First-principles data

When wurtzite zinc monosulfide is calculated with PBE+D3(BJ), the conventional cell volume (Z = 2) is 79.40 Å³.
We ran DFT-r2SCAN on Sr3Al2Cd4 (space group C2/m, monoclinic) and found that its conventional cell volume (Z = 2) is 508.4 Å³.
When rhabdophane-type neodymium(III) phosphate is calculated with DFT-PBEsol, the conventional cell volume is 273.3 Å³, the number of atoms in the cell is 18 and the volume per atom is 15.18 Å³.
When LiCuTe (space group F-43m, cubic) is calculated with r²SCAN+rVV10, the conventional cell volume is 236.3 Å³, the number of formula units Z is 4 and the volume per atom is 19.69 Å³.
We ran DFT-PBE on AlW3 (space group Fm-3m, cubic) and found that its conventional cell volume is 252.3 Å³ and its number of atoms in the cell is 16.
When Sn3GeO4 (space group Pm) is calculated with r²SCAN+rVV10, the conventional cell volume is 149.7 Å³ and the number of atoms in the cell is 8.
When Sn4GeSi3 (space group R3m) is calculated with SevenNet-l3i5 (machine-learned potential), the conventional cell volume (hexagonal axes) is 668.9 Å³ and the number of formula units Z is 3.
When Zn2GeTe3 (space group P3m1, trigonal) is calculated with rev-vdW-DF2, the conventional cell volume (6 atoms) is 190.2 Å³.
We ran DFT-r2SCAN on CuAl2-type Ta2Ni (space group I4/mcm, tetragonal) and found that its conventional cell volume is 185.4 Å³, its number of atoms in the cell is 12 and its volume per atom is 15.45 Å³.
When In2AlGaTe4 (space group P1) is calculated with DFT-HSE06, the conventional cell volume (8 atoms) is 260.4 Å³.
We ran DFT-PBEsol on BaSrPtCl (space group P2_1/m, monoclinic) and found that its conventional cell volume is 236.3 Å³ and its number of formula units Z is 2.
We ran SevenNet-l3i5 (machine-learned potential) on CoNi3Si8 (space group P4/mmm) and found that its conventional cell volume (12 atoms) is 158.0 Å³.